Simulation summary

Compound; Symmetry; Method; Result
CaAgAuZn2; Imm2; r²SCAN; "average Ca Bader charge 1.44 e; average Ag Bader charge -0.33 e; average Au Bader charge -1.11 e; average Zn Bader charge 0.00 e"
orthorhombic Zn2Pd5Fe; Pbam; r²SCAN; "average Fe Bader charge 0.79 e; average Pd Bader charge -0.36 e; average Zn Bader charge 0.51 e"
tetragonal Ga4ZnNi; P4/mcc; r²SCAN; "average Ni Bader charge -0.54 e; average Zn Bader charge -0.09 e; average Ga Bader charge 0.16 e"
tetragonal Al2InPt5Ca2; P4/mbm; r²SCAN; "average Ca Bader charge 1.41 e; average Pt Bader charge -1.52 e; average In Bader charge 0.75 e; average Al Bader charge 2.02 e"
RbY3Ag2Te6; C2/m; r2SCAN+rVV10; "average Rb Bader charge 0.78 e; average Ag Bader charge 0.07 e; average Y Bader charge 1.86 e; average Te Bader charge -1.08 e"
orthorhombic Sn3Al3La2; Pmmm; r²SCAN; "average La Bader charge 1.20 e; average Al Bader charge -0.15 e; average Sn Bader charge -0.65 e"
trigonal Cu5LiI6; P3m1; r2SCAN+rVV10; "average Li Bader charge 0.87 e; average Cu Bader charge 0.35 e; average I Bader charge -0.43 e"
rhombohedral AmPa4O10; R-3m; r²SCAN; "average Pa Bader charge 2.78 e; average Am Bader charge 2.02 e; average O Bader charge -1.32 e"
hexagonal Zr5Sb3As; P63/mcm; r²SCAN; "average Zr Bader charge 1.22 e; average Sb Bader charge -1.56 e; average As Bader charge -1.40 e"
monoclinic C13H17FO2; C2; r2SCAN+rVV10; "average C Bader charge 0.13 e; average H Bader charge 0.07 e; average O Bader charge -1.09 e; average F Bader charge -0.70 e"
monoclinic Al2AuCu3; C2/m; r²SCAN; "average Cu Bader charge -0.39 e; average Au Bader charge -1.92 e; average Al Bader charge 1.55 e"
tetragonal CuNi2Co; P4/mmm; r²SCAN; "average Co Bader charge 0.17 e; average Ni Bader charge -0.09 e; average Cu Bader charge 0.01 e"
rhombohedral Cu2NiY; R3m; r²SCAN; "average Y Bader charge 1.69 e; average Ni Bader charge -0.73 e; average Cu Bader charge -0.48 e"
rhombohedral AlGeSe; R-3m; r2SCAN+rVV10; "average Al Bader charge 2.06 e; average Ge Bader charge -0.57 e; average Se Bader charge -1.49 e"
monoclinic Bi4SnSr; C2/m; r2SCAN+rVV10; "average Sr Bader charge 1.39 e; average Sn Bader charge 0.08 e; average Bi Bader charge -0.37 e"
monoclinic Zr5Se8; Cm; r2SCAN+rVV10; "average Zr Bader charge 1.81 e; average Se Bader charge -1.13 e"
tetragonal InAg2CaS4; I-42m; r²SCAN; "average Ag Bader charge 0.47 e; average Ca Bader charge 1.57 e; average In Bader charge 1.32 e; average S Bader charge -0.96 e"
Ca2MgIr2Sn3; Cm; r²SCAN; "average Ca Bader charge 1.39 e; average Mg Bader charge 1.47 e; average Ir Bader charge -1.99 e; average Sn Bader charge -0.09 e"
rhombohedral U3PtCs2O12; R-3m; r²SCAN; "average Cs Bader charge 0.92 e; average Pt Bader charge 1.80 e; average U Bader charge 3.02 e; average O Bader charge -1.06 e"
monoclinic C8H5F; P21; r2SCAN+rVV10; "average C Bader charge 0.02 e; average F Bader charge -0.69 e"
triclinic YbS2Cl2; P-1; r2SCAN+rVV10; "average Yb Bader charge 1.78 e; average S Bader charge -0.13 e; average Cl Bader charge -0.77 e"
C38H34N6; P-1; r2SCAN+rVV10; "average C Bader charge 0.10 e; average H Bader charge 0.12 e; average N Bader charge -1.29 e"
tetragonal Pd5Rh4Fe4; I4/m; r²SCAN; "average Fe Bader charge 0.74 e; average Rh Bader charge -0.29 e; average Pd Bader charge -0.36 e"
tetragonal CdIrCa2N; P4/mmm; r²SCAN; "average Ca Bader charge 1.37 e; average Ir Bader charge -0.53 e; average Cd Bader charge -0.85 e; average N Bader charge -1.37 e"
tetragonal Fe2Na2OSe2; I4/mmm; r²SCAN; "average Na Bader charge 0.85 e; average Fe Bader charge 1.12 e; average O Bader charge -1.37 e; average Se Bader charge -1.29 e"
cubic Ni6La12Te; Im-3; r²SCAN; "average La Bader charge 0.88 e; average Ni Bader charge -1.42 e; average Te Bader charge -1.55 e"
tetragonal ZnTi2ZrC; P4/mmm; r²SCAN; "average Zr Bader charge 1.44 e; average Ti Bader charge 1.26 e; average Zn Bader charge -1.55 e; average C Bader charge -2.42 e"
trigonal ZrGaCsBr6; P-31c; r2SCAN+rVV10; "average Cs Bader charge 0.88 e; average Ga Bader charge 0.72 e; average Zr Bader charge 2.26 e; average Br Bader charge -0.64 e"
Bi3Mn4O12(NO3); P312; r2SCAN+U+rVV10; "average Bi Bader charge 2.04 e; average Mn Bader charge 2.02 e; average N Bader charge 0.85 e; average O Bader charge -1.00 e"
cubic MoCaSr2O6; Fm-3m; r²SCAN; "average Sr Bader charge 1.67 e; average Ca Bader charge 1.54 e; average Mo Bader charge 2.92 e; average O Bader charge -1.30 e"
inverse Heusler InNiMn2; -; r²SCAN; "average Mn Bader charge 0.35 e; average Ni Bader charge -0.59 e; average In Bader charge -0.11 e"
hexagonal LiAl2O6H6Br; -; r2SCAN+rVV10; "average Li Bader charge 0.90 e; average Al Bader charge 2.60 e; average O Bader charge -1.50 e; average H Bader charge 0.61 e; average Br Bader charge -0.75 e"